Calculated properties

With r2SCAN+rVV10, we obtain for cubic Th₆NiCl₁₅ [Im3̄m, #229] a unit-cell volume (Z = 2) of 1375 Å³ and a volume per atom of 31.26 Å³.

Calculations on tetragonal CuVTa₂ [P4₂/mmc, #131] with BEEF-vdW yield a conventional cell volume (Z = 2) of 127.3 Å³.

With r2SCAN, we obtain for rhombohedral VCu₃Se₃Te [R3m, #160] a volume of the conventional unit cell (hexagonal axes) of 544.8 Å³ and a number of formula units Z of 3.

Calculations on tetragonal PdMoTiHf [P4mm, #99] with r2SCAN yield a volume of the unit cell of 67.48 Å³ and a number of atoms in the cell of 4.